DFT results

Formula & Symmetry & System & Theory & Remark & Result \\
\hline
CaSi2O5 & P-1 & Cl on O's site, site 2i at 0.07 0.2 0.39 & HSE & - & (−/+) transition level above the valence band 4.93 eV; (−/+) transition level below the conduction band 2.01 eV \\
Mg3MoN4 & Pmn21 & interstitial Mo & HSE & further charges may be stable & (+/2+) double donor level above the valence band 2.63 eV; (+/2+) double donor level below the conduction band 1.62 eV; (0/+) donor level above the valence band 3.37 eV; (0/+) donor level below the conduction band 0.88 eV \\
Al₂Ca₃P₄ & C2/c & C_P, Wyckoff site 8f, x = 0.16, y = 0.09, z = 0.94 & r2SCAN with HSE06 band edges & - & (−/0) acceptor level above the valence band 0.33 eV; (−/0) acceptor level below the conduction band 1.60 eV \\
Ba₂Ge₂Te₅ & Pna2₁ & Hᵢ & HSE & - & (−/+) transition level above the valence band 1.14 eV; (−/+) transition level below the conduction band 0.20 eV \\
HgS₂Zn & P4̄m2 & Hgᵢ & r2SCAN with HSE06 band edges & further charges may be stable & (0/2+) transition level above the valence band 1.43 eV; (0/2+) transition level below the conduction band 0.11 eV \\
Na8Ga2O7 & P21/c & Co on Ga's site, site 4e at 0.19 0.72 0.15 & DD-RSH-CAM & - & (+/2+) double donor level above the valence band 0.57 eV; (+/2+) double donor level below the conduction band 5.74 eV; (0/+) donor level above the valence band 1.84 eV; (0/+) donor level below the conduction band 4.47 eV; (−/0) acceptor level above the valence band 4.52 eV; (−/0) acceptor level below the conduction band 1.79 eV \\
PZT 75/25 & P1 & Al_Zr, site at 0.14 0.69 0.37, multiplicity 1, Wyckoff letter a & HSE & - & (+/3+) transition level above the valence band 0.47 eV; (+/3+) transition level below the conduction band 3.50 eV; (−/+) transition level above the valence band 0.53 eV; (−/+) transition level below the conduction band 3.45 eV \\
LiTa3O8 & C2/c & Ta on Li's site & DD-RSH-CAM & - & (3+/4+) transition level above the valence band 4.69 eV; (3+/4+) transition level below the conduction band 1.39 eV; (2+/3+) triple donor level above the valence band 5.02 eV; (2+/3+) triple donor level below the conduction band 1.06 eV \\
Ge3N4 & P31c & Sb on Ge's site, site 6c at 0.08 0.51 0 & HSE & - & (−/+) transition level above the valence band 3.18 eV; (−/+) transition level below the conduction band 0.61 eV \\
CdN₈Na₄U₃ & R3̄m & Cd_Na, site at 0 0 0, multiplicity 3, Wyckoff letter a & r2SCAN with HSE06 band edges & - & (0/+) donor level above the valence band 1.42 eV; (0/+) donor level below the conduction band 0.85 eV \\
perovskite calcium stannate & - & Cl_O, multiplicity 4, Wyckoff letter c, fractional position 0.46, 0.25, 0.6 & r2SCAN with HSE06 band edges & further charges may be stable & (0/+) donor level above the valence band 4.16 eV; (0/+) donor level below the conduction band 0.02 eV \\
Li₈N₂Se & I4₁md & S_N & HSE & - & (0/+) donor level above the valence band 2.99 eV; (0/+) donor level below the conduction band 0.01 eV \\
SSr₃Te₂ & I4/mmm & Sᵢ & DD-RSH-CAM & further charges may be stable & (2−/0) transition level above the valence band 2.44 eV; (2−/0) transition level below the conduction band 0.59 eV \\
Sn6SiO8 & F-43m & O vacancy, site 16e at 0.9 0.9 0.9 & DD-RSH-CAM & The perfect crystal gains by a distortion that a defect or a carrier set off in another calculation, so it is probably unstable at 0 K, and these numbers are for the undistorted form & (2−/−) double acceptor level above the valence band 2.30 eV; (2−/−) double acceptor level below the conduction band 0.40 eV \\
GeIrSe & P21 & As on Se's site, site 2a at 0.15 0.75 0.62 & HSE & - & (−/0) acceptor level above the valence band 0.01 eV; (−/0) acceptor level below the conduction band 1.34 eV \\
Cd₂HgMgSe₄ & I4̄2m & Al_Mg & r2SCAN+rVV10 with HSE06 band edges & - & (0/+) donor level above the valence band 1.59 eV; (0/+) donor level below the conduction band 0.01 eV \\
m-zirconia & - & Si_Zr & r2SCAN with HSE06 band edges & further charges may be stable & (−/0) acceptor level above the valence band 4.56 eV; (−/0) acceptor level below the conduction band 0.65 eV; (2−/−) double acceptor level above the valence band 4.88 eV; (2−/−) double acceptor level below the conduction band 0.33 eV \\
Ba2CaBi2 & Cmc21 & interstitial Ba & HSE & further charges may be stable & (+/2+) double donor level above the valence band 1.23 eV; (+/2+) double donor level below the conduction band 0.13 eV \\
Rh2O3(II)-type indium oxide & - & Inᵢ & r2SCAN with HSE06 band edges & further charges may be stable & (2+/3+) triple donor level above the valence band 2.35 eV; (2+/3+) triple donor level below the conduction band 0.12 eV; (+/2+) double donor level above the valence band 2.42 eV; (+/2+) double donor level below the conduction band 0.06 eV; (0/+) donor level above the valence band 2.46 eV; (0/+) donor level below the conduction band 0.01 eV \\
barium hexachloroplatinate & C2/c & O_Cl, Wyckoff site 8f, x = 0.2, y = 0.49, z = 0.5 & r2SCAN+rVV10 with HSE06 band edges & - & (0/+) donor level above the valence band 0.04 eV; (0/+) donor level below the conduction band 3.06 eV; (−/0) acceptor level above the valence band 2.15 eV; (−/0) acceptor level below the conduction band 0.96 eV \\
α-quartz GeO2 & P3121 & S on O's site & PBE0 & - & (0/+) donor level above the valence band 1.94 eV \\
CdHgS₂ & Pmn2₁ & S_Hg & HSE & further charges may be stable & (+/2+) double donor level above the valence band 0.20 eV; (+/2+) double donor level below the conduction band 1.04 eV; (0/+) donor level above the valence band 0.66 eV; (0/+) donor level below the conduction band 0.58 eV \\
BrGaPo & P2₁/c & Ni_Ga & HSE & - & (0/+) donor level above the valence band 0.09 eV; (0/+) donor level below the conduction band 2.11 eV; (−/0) acceptor level above the valence band 0.59 eV; (−/0) acceptor level below the conduction band 1.60 eV \\
BaIn₂La₂O₇ & P4₂/mnm & V_La & r2SCAN with HSE06 band edges & - & (0/+) donor level above the valence band 0.38 eV; (0/+) donor level below the conduction band 3.70 eV; (3−/2−) triple acceptor level above the valence band 0.99 eV; (3−/2−) triple acceptor level below the conduction band 3.10 eV \\